Calculated properties

NiAs-type SnIr | RPA@r²SCAN | formation enthalpy: -0.29 eV/atom
NiAgCu2 [P2/m] | MS0 (remark: doubtful: it includes the strain energy of another functional's geometry) | formation enthalpy: 0.19 eV/atom